Calculated properties

Within r2SCAN, GeAs2O7 [P-1, triclinic] is found to have a maximum polar-mode LO frequency ωLO of 983 1/cm.
Within r2SCAN+U and HSE06, Cu8Fe2O5(PO4)4 [C2, monoclinic] is found to have a maximum polar-mode LO frequency ωLO of 1139 1/cm.
Rb3BAs2 [C2/c, monoclinic] was studied in r2SCAN and r2SCAN+rVV10, where its maximum polar-mode LO frequency ωLO equals 1025 1/cm.
NaBaBO3 [C2/m] was studied in r2SCAN, where its maximum polar-mode LO frequency ωLO equals 1312 1/cm.
Within r2SCAN, Ba7Ti(BO3)6 [R-3, rhombohedral] is found to have a maximum polar-mode LO frequency ωLO of 1348 1/cm.
Within r2SCAN, BaLa2ZnO5 [I4/mcm, tetragonal] is found to have a maximum polar-mode LO frequency ωLO of 626 1/cm.
Within r2SCAN and HSE06, Li2NbF6 [P-31m] is found to have a maximum polar-mode LO frequency ωLO of 661 1/cm.
bismuth sulfide [R-3c, rhombohedral] was studied in r2SCAN and r2SCAN+rVV10, where its maximum polar-mode LO frequency ωLO equals 275 1/cm.